With r2SCAN, we obtain for tetragonal LaZn₂In₂ in I4/mmm, No. 139 a plasma frequency ω_p of 4.56 eV, an rms band velocity at the Fermi level of 7.82 ×10⁵ m/s, a λ × ρ_0 of 20.2 ×10⁻¹⁶ Ω m², a lowest Drude plasma frequency of 3.51 eV, a max. plasma freq. of 5.00 eV and a resistivity–mean free path product along the best axis of 17.6 ×10⁻¹⁶ Ω m². With r2SCAN, we obtain for cubic LiTaPtZn in F4̄3m, No. 216 an electron effective mass m* of 0.34 m₀.